1. tetragonal rutile tin dioxide, [100], [001] shear strain component = +4.5%: HSE06 theoretical band gap 2.78 eV; vs observed: SnO2 (P42/mnm): band gap 3.7 eV (n-type)
2. SnGaMg2 in P4/mmm, no. 123: r2SCAN interband contribution to ε2 at 0.5 eV 130, interband contribution to ε2 at 0.75 eV 50, interband contribution to ε2 at 1 eV 33, interband contribution to ε2 at 1.25 eV 15, interband contribution to ε2 at 1.5 eV 9.5, interband contribution to ε2 at 2 eV 16